Simulation summary

YScSi (I4/mmm, No. 139) by r2SCAN -> unit-cell volume (Z = 4) 275.0 Å³